Compound  Symmetry  Functional  Remark  Result
BaSrCuAs₂  Cmc2₁  r²SCAN  doubtful: it relaxed to a cell whose proportions differ from the given one's by over 8%  cell volume V 584.3 Å³; number of atoms in the cell 20
defect chalcopyrite HgIn₂Te₄  -  HSE  -  conventional cell volume 506.8 Å³; number of atoms in the cell 14
Hf₂ZrO  Cc  r²SCAN  -  unit-cell volume (Z = 4) 278.9 Å³; volume per atom 17.43 Å³
TlSmS₂  R3̄m  r²SCAN  -  unit cell volume (hexagonal axes, 12 atoms) 328.9 Å³
Ca₃La₂  R3̄m  GGA-PBEsol  -  cell volume (hexagonal axes) 569.1 Å³; number of atoms in the cell 15
NaPd₃B  P6/mmm  GGA-PBEsol  -  unit cell volume 144.8 Å³; number of atoms in the cell 10; volume per atom 14.48 Å³
Fe6RuGe  P4/mmm  GGA-PBEsol  -  unit cell volume (Z = 1) 93.08 Å³
PdAg₂Au  P4/mmm  r²SCAN  -  cell volume V (Z = 1) 66.64 Å³; volume per atom 16.66 Å³
α-SnO  P4/nmm  r²SCAN+D3(BJ)  -  unit-cell volume (4 atoms) 68.89 Å³
FeTe₄  Cmcm  r²SCAN+rVV10  -  volume of the conventional unit cell (Z = 4) 529.4 Å³
ZrIr₂In  Fm3̄m  PET-OMAD-S (machine-learned potential)  -  unit cell volume (16 atoms) 270.9 Å³
HfNb₃O₈  Pmmm  PET-OMat-S (machine-learned potential)  -  volume of the conventional unit cell (Z = 1) 149.4 Å³
Pt₅ZnAs  P4/mmm  r²SCAN+rVV10  -  volume of the conventional unit cell (Z = 1) 108.4 Å³
Sr2Pd2Ga  Fdd2  r²SCAN  -  conventional cell volume (40 atoms) 971.0 Å³
CaSnO₃  R3̄  r²SCAN+rVV10  -  unit cell volume (hexagonal axes) 397.5 Å³; number of atoms in the cell 30
MgZnHf2O6  R3  GGA-PBE  -  unit cell volume (hexagonal axes) 353.6 Å³; number of formula units Z 3